Computed values

According to r2SCAN meta-GGA, Gd2Fe17C3 [R-3m] has a total spin moment of 27.70 μB per formula unit. At the DFT (PBEsol) level, Ta2MnFe3 [P63/mmc] (remark: the magnetic order is undecided) shows a total spin moment of 0.00 μB per formula unit.